Calculated properties

r2SCAN meta-GGA predicts that tetragonal Heusler Rh2FeSn has a n(Sn 5p) per atom summed over filled states of 2.8 and an occupied Sn 5p band center relative to the Fermi level of -4.53 eV.